Calculated properties

formula & space group & case & method & result \\
\hline
Cs3NaTe4 & Immm & (010) surface, 9.7 Å film & r²SCAN & mean distance to the closest neighbouring atom 3.202 Å; z$_{max}$ − z$_{min}$ of the slab's atomic positions 9.244 Å; minimum nearest-neighbour distance 2.746 Å \\
ZnAl$_{4}$Sb$_{4}$S & R3m & sheared by +2.25% between the [0001] and [1$\bar{1}$00] axes & HSE & mean distance to the closest neighbouring atom 2.558 Å; d$_{min}$(Zn–first shell) 2.573 Å; longest center-to-vertex distance in the Zn coordination polyhedron 2.627 Å \\
AuAgBiSe3 & P21/m & (010) surface, 8.2 Å film & GGA-PBEsol & mean distance to the closest neighbouring atom 2.545 Å; z$_{max}$ − z$_{min}$ of the slab's atomic positions 6.616 Å; minimum nearest-neighbour distance 2.404 Å \\
ordered Cd$_{0.8}$Hg$_{0.2}$S$_{0.6}$Te$_{0.4}$ & Cm & (010) surface plane, 4.3 Å thick & HSE & mean distance to the closest neighbouring atom 2.528 Å; z$_{max}$ − z$_{min}$ of the slab's atomic positions 3.236 Å; minimum nearest-neighbour distance 2.459 Å \\